Calculated properties

Task: estimate the a learned potential, harmonic, on a structure that the potential relaxed and DFT didn't result for Pb3ScF9 in R-3.
Answer: minimum optical mode frequency at Γ from a machine-learning force field (MLFF, imaginary modes negative) 33 cm⁻¹, highest Γ-point phonon frequency without LO-TO splitting (machine-learning potential) 529 cm⁻¹, MLIP-predicted frequency of the softest cell-doubling mode (negative for an unstable mode) 17 cm⁻¹, wavenumber of the largest imaginary mode from a machine-learned force field (written as negative, 0 if absent) 0 cm⁻¹, maximum phonon frequency (machine-learning potential) 567 cm⁻¹ and average phonon frequency from a machine-learning interatomic potential 206 cm⁻¹

Q: What does a learned potential, harmonic, on a structure that the potential relaxed and DFT didn't give for TiNF in Pmmn?
A: The minimum optical mode frequency at Γ from a machine-learning force field (MLFF, imaginary modes negative) is 135 cm⁻¹, the highest Γ-point phonon frequency without LO-TO splitting (machine-learning potential) is 665 cm⁻¹, the MLIP-predicted frequency of the softest cell-doubling mode (negative for an unstable mode) is 44 cm⁻¹, the wavenumber of the largest imaginary mode from a machine-learned force field (written as negative, 0 if absent) is 0 cm⁻¹, the maximum phonon frequency (machine-learning potential) is 897 cm⁻¹ and the average phonon frequency from a machine-learning interatomic potential is 379 cm⁻¹.

Q: What does PET-MAD, harmonic (on a structure that the potential relaxed and DFT didn't) give for Li7Ir2Pb in Cmmm (element: Li)?
A: The minimum optical mode frequency at Γ from a machine-learning force field (MLFF, imaginary modes negative) is 31 cm⁻¹, the highest Γ-point phonon frequency without LO-TO splitting (machine-learning potential) is 450 cm⁻¹, the MLIP-predicted frequency of the softest cell-doubling mode (negative for an unstable mode) is 25 cm⁻¹, the wavenumber of the largest imaginary mode from a machine-learned force field (written as negative, 0 if absent) is 0 cm⁻¹, the maximum phonon frequency (machine-learning potential) is 462 cm⁻¹ and the average phonon frequency from a machine-learning interatomic potential is 246 cm⁻¹.

Task: estimate the PET-OMat, harmonic (on a structure that the potential relaxed and DFT didn't) result for Na2BaUOS4 in Imm2.
Answer: minimum optical mode frequency at Γ from a machine-learning force field (MLFF, imaginary modes negative) 27 cm⁻¹, highest Γ-point phonon frequency without LO-TO splitting (machine-learning potential) 377 cm⁻¹, MLIP-predicted frequency of the softest cell-doubling mode (negative for an unstable mode) -36 cm⁻¹, wavenumber of the largest imaginary mode from a machine-learned force field (written as negative, 0 if absent) -36 cm⁻¹ and maximum phonon frequency (machine-learning potential) 566 cm⁻¹

Q: What does a learned potential, harmonic, on a structure that the potential relaxed and DFT didn't give for TlPdPSe4 in P42/mcm (element: Tl)?
A: The minimum optical mode frequency at Γ from a machine-learning force field (MLFF, imaginary modes negative) is 4 cm⁻¹, the highest Γ-point phonon frequency without LO-TO splitting (machine-learning potential) is 492 cm⁻¹, the MLIP-predicted frequency of the softest cell-doubling mode (negative for an unstable mode) is -13 cm⁻¹ and the maximum phonon frequency (machine-learning potential) is 494 cm⁻¹.

Task: estimate the PET-MAD, harmonic (on a structure that the potential relaxed and DFT didn't) result for NaTi2CO2 in P-3m1.
Answer: minimum optical mode frequency at Γ from a machine-learning force field (MLFF, imaginary modes negative) 176 cm⁻¹, highest Γ-point phonon frequency without LO-TO splitting (machine-learning potential) 654 cm⁻¹, MLIP-predicted frequency of the softest cell-doubling mode (negative for an unstable mode) 72 cm⁻¹, wavenumber of the largest imaginary mode from a machine-learned force field (written as negative, 0 if absent) 0 cm⁻¹, maximum phonon frequency (machine-learning potential) 664 cm⁻¹ and average phonon frequency from a machine-learning interatomic potential 366 cm⁻¹

Q: What does PET-MAD, harmonic (on a structure that the potential relaxed and DFT didn't) give for RbAsCl6 in R-3?
A: The minimum optical mode frequency at Γ from a machine-learning force field (MLFF, imaginary modes negative) is 43 cm⁻¹, the highest Γ-point phonon frequency without LO-TO splitting (machine-learning potential) is 321 cm⁻¹, the MLIP-predicted frequency of the softest cell-doubling mode (negative for an unstable mode) is 22 cm⁻¹, the wavenumber of the largest imaginary mode from a machine-learned force field (written as negative, 0 if absent) is 0 cm⁻¹, the maximum phonon frequency (machine-learning potential) is 351 cm⁻¹ and the average phonon frequency from a machine-learning interatomic potential is 167 cm⁻¹.

Q: What does a learned potential, harmonic, on a structure that the potential relaxed and DFT didn't give for Y2ZrO5 in P2_1/c?
A: The minimum optical mode frequency at Γ from a machine-learning force field (MLFF, imaginary modes negative) is 82 cm⁻¹, the highest Γ-point phonon frequency without LO-TO splitting (machine-learning potential) is 759 cm⁻¹, the MLIP-predicted frequency of the softest cell-doubling mode (negative for an unstable mode) is 50 cm⁻¹, the wavenumber of the largest imaginary mode from a machine-learned force field (written as negative, 0 if absent) is 0 cm⁻¹, the maximum phonon frequency (machine-learning potential) is 791 cm⁻¹ and the average phonon frequency from a machine-learning interatomic potential is 339 cm⁻¹.

Q: What does a learned potential, harmonic, on a structure that the potential relaxed and DFT didn't give for YSbF6 in I4_1md?
A: The minimum optical mode frequency at Γ from a machine-learning force field (MLFF, imaginary modes negative) is -27 cm⁻¹, the highest Γ-point phonon frequency without LO-TO splitting (machine-learning potential) is 575 cm⁻¹, the MLIP-predicted frequency of the softest cell-doubling mode (negative for an unstable mode) is -66 cm⁻¹, the wavenumber of the largest imaginary mode from a machine-learned force field (written as negative, 0 if absent) is -66 cm⁻¹ and the maximum phonon frequency (machine-learning potential) is 576 cm⁻¹.

Q: What does a learned potential, harmonic, on a structure that the potential relaxed and DFT didn't give for LuAgTe2 in P-42_1m?
A: The minimum optical mode frequency at Γ from a machine-learning force field (MLFF, imaginary modes negative) is 38 cm⁻¹, the highest Γ-point phonon frequency without LO-TO splitting (machine-learning potential) is 154 cm⁻¹, the MLIP-predicted frequency of the softest cell-doubling mode (negative for an unstable mode) is 35 cm⁻¹, the wavenumber of the largest imaginary mode from a machine-learned force field (written as negative, 0 if absent) is 0 cm⁻¹, the maximum phonon frequency (machine-learning potential) is 167 cm⁻¹ and the average phonon frequency from a machine-learning interatomic potential is 96 cm⁻¹.

Q: What does PET-OMat, harmonic (on a structure that the potential relaxed and DFT didn't) give for K3Co4F13 in I4/mmm?
A: The minimum optical mode frequency at Γ from a machine-learning force field (MLFF, imaginary modes negative) is 42 cm⁻¹, the highest Γ-point phonon frequency without LO-TO splitting (machine-learning potential) is 707 cm⁻¹, the MLIP-predicted frequency of the softest cell-doubling mode (negative for an unstable mode) is 21 cm⁻¹, the wavenumber of the largest imaginary mode from a machine-learned force field (written as negative, 0 if absent) is 0 cm⁻¹, the maximum phonon frequency (machine-learning potential) is 707 cm⁻¹ and the average phonon frequency from a machine-learning interatomic potential is 225 cm⁻¹.

Task: estimate the a learned potential, harmonic, on a structure that the potential relaxed and DFT didn't result for GdWH3 in Pm-3m (element: H).
Answer: minimum optical mode frequency at Γ from a machine-learning force field (MLFF, imaginary modes negative) -358 cm⁻¹, highest Γ-point phonon frequency without LO-TO splitting (machine-learning potential) 1936 cm⁻¹, MLIP-predicted frequency of the softest cell-doubling mode (negative for an unstable mode) -458 cm⁻¹, wavenumber of the largest imaginary mode from a machine-learned force field (written as negative, 0 if absent) -458 cm⁻¹ and maximum phonon frequency (machine-learning potential) 2149 cm⁻¹